First-principles data

compound	symmetry	functional	largest longitudinal e [C/m²]	largest longitudinal d [pC/N]	largest shear d [pC/N]	size of hydrostatic d [pC/N]	largest longitudinal g [mV m/N]	largest thickness coupling k2 [%]
CuYSeS	P3m1	r2SCAN	0.34	4.1	8.1	0.9	30.8	0.7
TiO7I2	Cmc21	r2SCAN+rVV10 and r2SCAN	2.16	13.9	10.1	15.9	60.3	13.1
RbAuI4O12	C2	r2SCAN	0.56	15.8	31.9	16.1	178	9.4
HfSrSi2O7	C2	r2SCAN	0.71	3.6	9.7	1.4	36.6	2.2
Al2VO7B2	R32	r2SCAN+U and HSE06	0.18	1.2	2.5	0.0	24.6	0.3
TaAlPtO6	P42nm	r2SCAN	0.72	2.2	2.9	0.3	14.6	0.7
WO2(SeO3)	Cc	r2SCAN	5.41	25.1	47.2	22.9	199	34.1
Hg4OF6	P63mc	r2SCAN	0.38	8.4	20.8	2.0	57.0	0.8
GaPO3Se	P1	r2SCAN	0.37	6.5	17.4	3.7	146	3.5
Sn4Sr4O11	P1	r2SCAN	2.95	26.7	38.2	21.8	80.0	20.9
ordered WSe1.5S0.5	P-6m2	r2SCAN+rVV10 and r2SCAN	0.00	0.0	0.0	0.0	0.1	0.0
YSiBO5	P31	r2SCAN	0.33	1.7	3.4	1.4	20.0	0.4
W2Bi3SbO12	P1	r2SCAN	5.01	71.3	139	38.5	96.3	38.2
CoTaGe	F-43m	r2SCAN	0.29	1.2	2.1	0.0	5.0	0.1
ordered Sr0.5Ca0.5P	P-62m	r2SCAN+rVV10 and r2SCAN	0.10	1.7	3.5	0.0	20.1	0.1
InCuTeS	Cc	r2SCAN+rVV10 and r2SCAN	0.25	3.2	5.0	1.3	27.8	0.5
Mg2InTaN4	I-42m	r2SCAN	0.43	2.4	4.8	0.0	27.2	0.8
ordered CdTe0.5S0.5	P-4m2	r2SCAN+rVV10 and r2SCAN	0.20	5.1	9.2	0.0	55.9	0.6
MgCaSrP2	Cmc21	r2SCAN+rVV10 and r2SCAN	0.79	23.0	29.8	9.0	139	7.4
Ag2CaGeS4	I222	r2SCAN	0.64	30.4	64.4	0.0	190	4.8
Cd2HgSeS2	Cmc21	r2SCAN+rVV10 and r2SCAN	0.43	9.6	20.0	0.5	78.0	1.7
DyCsSiS4	P212121	r2SCAN+rVV10 and r2SCAN	0.01	0.2	2.8	0.0	2.1	0.0
Ni3Zr3Sb4	I-43d	r2SCAN	1.31	10.1	17.5	0.0	23.7	1.9
Ag2ZnSnS4	I-4	r2SCAN	0.35	7.7	16.2	0.0	86.4	1.5